compound  space group  system  method  result
Al5Ag4La2  Fmmm  -  r²SCAN  real dielectric function ε1(633 nm) -2.0; imaginary part of the relative permittivity at 633 nm 25
ε-Ti2N  P42/mnm  ε_[001] = -4.5%, uniaxial  r²SCAN  calculated band gap Eg 0.0 eV
InBiTe3  P21/m  electrons  HSE06 with spin–orbit coupling  thermopower at 600 K for a doping level of 1e+18 cm⁻³ -127 μV/K; thermopower at 600 K for a doping level of 1e+19 cm⁻³ -217 μV/K; thermopower at 600 K for a doping level of 1e+20 cm⁻³ -110 μV/K
SnLa2CaO  P4/mmm  -  r2SCAN+rVV10  calcium site moment 0.05 Bohr magnetons; lanthanum site moment 0.06 Bohr magnetons
Mg4Au3In  R-3m  Mn substituting for Mg (next to 5 Au, 3 In and 6 Mg), 6.25% Mn  PBEsol+DMFT  largest local d moment surviving at long times in the paramagnet 3.595 Bohr magnetons; largest instantaneous d-shell magnetic moment 3.708 Bohr magnetons
InCdAgSe3  Cm  fluorine substitutional on selenium, 2a site at (0.5, 0, 0.25)  HSE06  (+/0) defect level above the top of the valence band 0.73 eV; donor ionization energy (+/0) 0.01 eV
AuV2N  R-3m  -  r²SCAN  ρλ product along the least favorable axis 31.5 ×10⁻¹⁶ Ω m²
AgBi4F13  I-4  Zr on Bi's site  HSE06  (+/-) defect level above the top of the valence band 4.28 eV; (+/-) defect level below the bottom of the conduction band 1.38 eV